DFT results

DFT (r2SCAN) run on Pd6GaBi (#123) finished: field gradient Vzz (Ga) = -0.40 ×10²¹ V/m², field gradient's asymmetry (Ga) = 0.00, quadrupole coupling size (Ga) = 1.67 MHz, highest NQR line (Ga) = 0.833 MHz, field gradient Vzz (Bi) = 6.18 ×10²¹ V/m², field gradient's asymmetry (Bi) = 0.00
r2SCAN+rVV10 run on Bi3B5O12 (#62) finished: energy above hull = 16 meV/atom, cohesive energy = 5.86 eV/atom, density = 6.25 g/cm³, formation energy with spin-orbit coupling = -2.125 eV/atom
DFT (r2SCAN) run on Hf2ON2 (P1) finished: energy above hull = 6 meV/atom, cohesive energy = 7.49 eV/atom, density = 10.48 g/cm³, formation energy with spin-orbit coupling = -2.460 eV/atom
r2SCAN+D3(BJ) run on C26H18Se2 (#2), under an applied pressure of 4 GPa (remark: doubtful) finished: mean electron effective mass = 4.67 electron masses
r2SCAN with HSE06 band edges run on tetragonal strontium magnesium tungstate, strontium-site vacancy, in the growth environment that most promotes this defect (remark: further charges may be stable) finished: formation energy with Fermi level in mid gap = 1.25 eV
DFT (r2SCAN) run on Mg3Zn4O7 (#160), +3% biaxial strain parallel to (0001), zero out-of-plane strain finished: lowest optical phonon at the zone centre (negative if imaginary) = 50.92 cm⁻¹, mean electronic relative permittivity = 3.698, long-wavelength refractive index (mean over directions) = 1.923
hybrid DFT (HSE06) run on Y2PtCu (#38), using the La2PtCu cell parameters finished: calculated band gap = 0.00 eV
r2SCAN with HSE06's shift run on SiO2–P2O5–SrO glass (78.5 mol% SiO2, 10.5 mol% P2O5, 11 mol% SrO) (remark: a learned potential made the glass) finished: calculated Tauc gap = 7.198 eV, refractive index at 633 nm = 1.507
r2SCAN+U run on Ag2Mn(BO3)2 (R-3) finished: electron density of states mass = 13 m_e, effective density of conduction states at 300 K = 1.2e+21 per cm³, distance to the next conduction band of its spin = 0.06 eV, hole mass = 4.3 m_e, hole density of states mass = 16 m_e, effective density of valence states at 300 K = 1.6e+21 per cm³
DFT (r2SCAN) run on Nb3Mo (Fm-3m) finished: elastic constant (C11) = 293 GPa, elastic constant (C12) = 149 GPa, elastic constant (C44) = 13.2 GPa
r2SCAN + spin-orbit coupling run on La2CoZnC (#123) finished: orbital moments (spins along c, Co) = 0.078 μB, orbital moments (spins along a, Co) = 0.048 μB
PBEsol, with HSE06's band energies run on gamma-copper(I) bromide finished: ambipolar mobility = 50 cm²/(V s)
DFT (r2SCAN) run on α-sodium disulfide (#189) finished: mean on site force constant (Na) = 37 N/m, mean on site force constant (S) = 103 N/m
DFT (r2SCAN) run on ScTi3As2 (I4mm) finished: log moment slope with log volume = 2.62, hydrostatic bulk modulus = 123 GPa
r2SCAN+rVV10 run on BiSc3S6 (#11) finished: bulk modulus = 79 GPa
MS-B86bl run on TaW2Nb (Pm) finished: density of states within about 0.2 eV of the Fermi level = 0.712 states/eV per atom, mean Fermi velocity = 5.840 10⁵ m/s
DFT (r2SCAN) run on Sc2Fe3Co (#194) finished: site moments (Sc) = -0.65 μB, site moments (Fe) = 2.64 μB, site moments (Co) = 1.77 μB
r2SCAN+rVV10 run on bismuth arsenide (BiAs) (#160) finished: states at the Fermi level = 0.022 per eV per atom
r2SCAN+rVV10 shifted to the HSE06 gap run on PbInSeI (#160) finished: refractive index at 589 nm (across c) = 3.80, refractive index at 589 nm (along c) = 4.18
hybrid DFT (HSE06) run on Ba4OI6 (#186) finished: calculated least direct gap = 5.01 eV, calculated band gap with spin-orbit coupling = 4.64 eV, calculated least direct gap with spin-orbit coupling = 4.75 eV
DFT (r2SCAN) run on Ca4Ir8As7 (#11) finished: interband ε2 (0.5 eV) = 47, interband ε2 (0.75 eV) = 29, interband ε2 (1 eV) = 22, interband ε2 (1.25 eV) = 17, interband ε2 (1.5 eV) = 17, interband ε2 (2 eV) = 17
DFT (r2SCAN) run on BiAuOSe (#4) finished: electrons per atom (filled shells, O 2p) = 5.0, band centre from the valence band top (filled shells, O 2p) = -3.76 eV, electrons per atom (filled shells, Se 4p) = 4.6, band centre from the valence band top (filled shells, Se 4p) = -2.45 eV
DFT (r2SCAN) run on CsLiSO3·2H2O (Cm) finished: elastic constant (C44) = 6.9 GPa, elastic constant (C55) = 8.2 GPa, elastic constant (C66) = 5.8 GPa, elastic constant (C15) = 0.5 GPa, elastic constant (C25) = -1.4 GPa, elastic constant (C35) = -0.3 GPa
DFT (r2SCAN) run on LaSi2 on CdZnTe2(001) finished: interface energy = -0.739 J/m²